First-principles data

crystal	symmetry	case	theory	remark	result
PtMgTeO6	P-31c	300 K	r2SCAN meta-GGA	-	frequency below which heat is carried in 100 nm grains (50%) 108 cm-1; frequency below which heat is carried in 100 nm grains (90%) 217 cm-1
Sr6Si2NF	Fm-3m	-	r2SCAN+rVV10	-	gap slope with pressure -36.7 meV/GPa; calculated gap slope with log volume 1.68 eV; calculated least direct gap slope with log volume 1.68 eV; hydrostatic bulk modulus 45.8 GPa
Ag2HgSiTe4	I-42m	(112) surface, ending in Te over Ag2HgSi, from the bulk band edges	r2SCAN+rVV10	-	surface ionization energy 5.7 eV
Co5RuGa6	Cmmm	-	r2SCAN meta-GGA	-	states at the Fermi level per eV per atom of its element (Co 3d) 0.29; states at the Fermi level per eV per atom of its element (Ru 4d) 0.29; states at the Fermi level per eV per atom of its element (Ga 4s) 0.006; states at the Fermi level per eV per atom of its element (Ga 4p) 0.081
Rb2PuO2F4	C2/m	-	r2SCAN+U	-	site moments (Pu) 1.66 μB; site moments (O) -0.10 μB
NbSe5	-	Br substituting for Se (next to 1 Nb and 2 Se) in a sheet, 1 in 30	WC	-	work function 4.2 eV
a-Si0.6Al0.21Ca0.19O1.71	-	-	r2SCAN meta-GGA	a learned potential made the glass	static dielectric constant 6.249
Pnma Na2S5(110) on Fd-3m Ge(110)	-	-	r2SCAN+rVV10	-	work of separation 0.855 J/m²; shortest distance across 2.30 Å; interface dipole -1.05 eV
MgBaSbH	P3m1	-	r2SCAN + spin-orbit coupling	-	valence split off energy 0.51 eV; valence spin splitting 0.00 meV; valence spin splitting coefficient α 0.14 eV Å; conduction spin splitting 16 meV
AlMn4Ti	F-43m	-4.5% (111) biaxial strain	SG4	-	density of states within about 0.2 eV of the Fermi level 1.132 states/eV per atom; energy relative to the unstrained cell 62.50 meV/atom; mean in-plane stress, positive in tension -19.50 GPa
tin(IV) oxide (SnO2)	P42/mcm	-	r2SCAN+rVV10	-	net moment 0.0 μB/atom
ZrSe2I2	C2/m	-	r2SCAN+rVV10	-	hole density of states mass 4.0 m_e; effective density of valence states at 300 K 2e+20 per cm³; distance to the next valence band 0.07 eV
H2MnOCl2	Pnma	(100) face, thickness t = 8.9 Å	DFT (PBEsol)	doubtful: the result may have an error that comes from the set-up or the analysis	largest spin moment on one atom 4.247 μB
CdBe2Zr2	Cmmm	-	r2SCAN meta-GGA	-	quadrupole coupling size (Be) 0.236 MHz; highest NQR line (Be) 0.118 MHz; field gradient Vzz (Cd) -10.6 ×10²¹ V/m²; field gradient's asymmetry (Cd) 0.92
C10H12CoN6O6	C2/c	-	r2SCAN+rVV10	-	magnetisation 0.11 T
Cu2Au13	P-1	-	r2SCAN meta-GGA	-	states at Fermi level with spin-orbit coupling 0.28 per eV per atom
GaZr2Te	Cmcm	-	r2SCAN+rVV10	-	elastic constant (C44) 38.6 GPa; elastic constant (C55) 116 GPa; elastic constant (C66) 39.4 GPa
MgVI4	P2/m	-	PET-OMat-S+D3(BJ) (machine-learned potential)	-	energy of formation -1.0 eV/atom
Ba4SnTe5	I4	-	r2SCAN+rVV10	-	mean phonon frequency (Ba) 82 cm-1; mean phonon frequency (Sn) 66 cm-1; mean phonon frequency (Te) 81 cm-1
α′-CoFe	-	-	r2SCAN meta-GGA	-	plasma frequency 7.20 eV; rms Fermi velocity 8.50 ×10⁵ m/s; resistivity times mean free path 9.63 ×10⁻¹⁶ Ω m²; spin polarisation of current 81 %
rhombohedral LaAlO3	R-3c	Sm on La's site, in the growth that favours it most	r2SCAN with HSE06 band edges	-	formation energy with Fermi level at valence band top (charge 0) 0.21 eV
CSe	Pnma	at 1 GPa	HSE06+D3	-	lattice constant b 6.533 Å; density 2.827 g/cm³; mean distance to the nearest neighbour 1.658 Å; shortest distance from Se to its first shell of neighbours 1.658 Å; longest distance from Se to its first shell of neighbours 1.658 Å; change in volume -19.11 %
CsLiCN2	P2/c	Si on N's site, in the growth that favours it most	r2SCAN with HSE06 band edges	further charges may be stable	formation energy with Fermi level at valence band top (charge +2) 1.34 eV; formation energy with Fermi level at valence band top (charge +1) 2.56 eV; formation energy with Fermi level at valence band top (charge 0) 4.28 eV; formation energy with Fermi level at valence band top (charge -1) 6.85 eV
C12H10BiCl3N2	P-1	-	r2SCAN + spin-orbit coupling	-	valence spin splitting 0.00 meV; valence spin splitting coefficient α 0.00 eV Å; conduction spin splitting 0.00 meV; conduction spin splitting coefficient α 0.00 eV Å
SbI3/PtSeTe vdW heterojunction	-	-	r2SCAN+rVV10	-	binding energy 11.5 meV/Å²; spacing 3.81 Å; interface dipole 0.000824 eV
V3MgCu4KO13	P21/m	-	r2SCAN+U	-	energy of formation -1.9 eV/atom
C14H14Cl2HgN2O	P-1	-	r2SCAN+rVV10	-	electron density of states mass 6.2 m_e; effective density of conduction states at 300 K 3.9e+20 per cm³; distance to the next conduction band 0.06 eV; hole mass 4.3 m_e; hole density of states mass 4.7 m_e; effective density of valence states at 300 K 2.6e+20 per cm³
Rb2Ag2ThTe4	C2/m	-	r2SCAN+rVV10	-	mean electron mass 0.64 m_e
Sr3Au4Sb2	C2/m	-	r2SCAN+rVV10	-	interband ε2 (0.5 eV) 19; interband ε2 (0.75 eV) 11; interband ε2 (1 eV) 8.6; interband ε2 (1.25 eV) 7.6; interband ε2 (1.5 eV) 7.8; interband ε2 (2 eV) 19
TaZrS4	Cm	-	rVV10	-	lowest optical phonon at the zone centre (negative if imaginary) 60.55 cm⁻¹
ZnTl2GeTe4	I-42m	-	r2SCAN+rVV10	-	mean electron mass 0.23 m_e
AuNiSrP	P4/nmm	-	r2SCAN meta-GGA	-	states at the Fermi level per eV per atom of its element (Sr 4d) 0.32; states at the Fermi level per eV per atom of its element (Ni 3d) 0.80; states at the Fermi level per eV per atom of its element (Au 5d) 0.043; states at the Fermi level per eV per atom of its element (P 3p) 0.48